* bcc Li(100)/trigonal GeO2(01-11) contact, coincidence cell 2: r2SCAN+rVV10 with HSE06 band edges (remark: this method failed a lab check: a barrier's change between two metals on one substrate) n-type SBH 0.0856 eV, p-type SBH 5.35 eV
* Ti2Nb3Cu2 [C2/m, monoclinic]: r2SCAN (ρλ)_max (worst transport axis) 15.7 ×10⁻¹⁶ Ω m², current spin polarisation P 1 %
* VCrRuSi [F-43m, cubic]: r2SCAN Fermi-level DOS projected onto V 3d orbitals (per eV per V atom) 0.30, Fermi-level DOS projected onto Cr 3d orbitals (per eV per Cr atom) 0.88, Fermi-level DOS projected onto Ru 4d orbitals (per eV per Ru atom) 0.38, Fermi-level DOS projected onto Si 3p orbitals (per eV per Si atom) 0.031
* Sn3Ge3S2Te4 [Pm]: MACE-MPA-0 (machine-learned potential) heat of formation -0.21 eV atom⁻¹
* CaIrFeP2 [I-4m2, tetragonal]: r2SCAN bulk modulus B_0 118 GPa
* MgPdGa4 [Cmcm]: r2SCAN interband part of Im ε(ω) at a photon energy of 3 eV 13, interband part of Im ε(ω) at a photon energy of 5 eV 4.8
* BeHgZn3Se5 [C2, monoclinic], C2 order with 50% unlike pairs: HSE06 calculated energy band gap 1.98 eV
* BeMnO2 [Pna2_1, orthorhombic]: r2SCAN+U maximum atomic magnetic moment μ_max 4.00 μB, volume magnetization μ_0M 0.00 T, energetic preference for ferromagnetism over the lowest-lying alternative ordering -151 meV per magnetic atom